DFT results

[r2SCAN meta-GGA] LiSc15C8 (space group P3m1), dilute Li solute: heat of solution of the dopant = 1.37 eV, heat of solution of the dopant at saturation = 1.37 eV, change of volume by one atom of the dopant = 0.1 Å³, binding energy of the dopant with a vacancy = 0.38 eV
[r²SCAN+U+rVV10] Cs3Cr2Cl9 (space group P63/mmc), (0001) surface, terminated by Cs over 3 Cl: tensile surface stress averaged over directions = 0.1 N/m